Simulation summary

formula & space group & case & method & remark & result \\
\hline
cerussite (PbCO3) & Pnma & Bi on Pb's site & r2SCAN with HSE06 band edges & further charges may be stable & no-phonon line energy for hole trapping by the defect in charge state 0 3.43 eV; relaxation energy for hole capture in charge state 0 1.66 eV; average phonon energy for hole capture in charge state 0 48 meV; lower bound on the Huang–Rhys factor S for hole capture in charge state 0 34.3; classical barrier ΔE$_b$ for non-radiative hole capture in the 0 charge state 0.47 eV; photoluminescence peak energy for radiative recombination of a valence-band hole with the defect in charge state 0 1.77 eV \\
Ruddlesden-Popper Ca$_3$O$_7$Ti$_2$ & - & aluminum on the titanium site, in the growth that favours it most & r2SCAN with HSE06 band edges & - & formation energy in the +3 charge state with the Fermi level at the valence band maximum 0.64 eV; formation energy in the -1 charge state with the Fermi level at the valence band maximum 2.06 eV \\
tetragonal CaGa & I4/mmm & - & r2SCAN & - & electric field gradient (EFG) V$_{zz}$ at gallium nuclei -0.89 ×10²¹ V/m²; asymmetry parameter of the electric field gradient at Ga 0.54; absolute value of the nuclear quadrupole coupling constant of gallium 3.69 MHz; highest zero-field quadrupole resonance frequency of the Ga nuclei 1.93 MHz \\
KNaS3 & Cmc21 & - & r2SCAN+rVV10 shifted to the HSE06 gap & - & long-wavelength limit of the optical refractive index n$_∞$ 2.02; electronic part of the relative permittivity (ε$_{el}$) 4.06; index of refraction at 589 nm 2.14; birefringence Δn at long wavelengths 0.463; double refraction for 589 nm light 0.580; direct-transition absorption onset at α = 1 × 10⁴ cm⁻¹ 2.47 eV \\
orthorhombic Nb$_2$Ta$_5$V & Pbam & - & r2SCAN & - & total magnetic moment per atom 0.00 μB per atom \\
triclinic F$_4$SnZn & P$\bar{1}$ & - & HSE06 & - & calculated band gap E$_g$ 4.27 eV \\
Ba2Pt4Ga3Sb & P-4m2 & - & r2SCAN & - & density 10.6 g cm⁻³ \\
La3NiInS7 & P63 & - & r2SCAN & - & S$_{11}$ + S$_{12}$ at 0 K 12.2 1/TPa; S$_{13}$ at 0 K -6.59 1/TPa; S$_{33}$ at 0 K 20.2 1/TPa \\
rhombohedral CGeSi$_6$ & R3m & - & PET-MAD-S 1.6 (machine-learned potential) & - & volume per atom 17.6 Å³ per atom \\
C17H15NO4S & P-1 & - & r2SCAN+rVV10 & - & calculated minimum direct band gap 2.88 eV \\
tetragonal Cu$_2$Rb$_2$S$_4$Ti & P4$_2$/mcm & - & r2SCAN & - & electron effective mass for density of states calculations 1.2 m₀; effective density of states in the conduction band at 300 K 3.1e+19 cm^-3; energy offset of the second conduction band from the first 0.00 eV; hole effective mass m$_h$* 1.6 m₀; DOS effective mass m*$_{DOS}$ (holes) 2.0 m₀; effective density of states in the valence band at 300 K 7e+19 cm^-3 \\
HfNiPd & I4mm & - & r2SCAN & - & absolute value of the nuclear quadrupole coupling constant of nickel 22.5 MHz; highest zero-field quadrupole resonance frequency of the Ni nuclei 11.2 MHz; electric field gradient (EFG) V$_{zz}$ at palladium nuclei -7.99 ×10²¹ V/m²; asymmetry parameter of the electric field gradient at Pd 0.00; absolute value of the nuclear quadrupole coupling constant of palladium 128 MHz; highest zero-field quadrupole resonance frequency of the Pd nuclei 38.3 MHz \\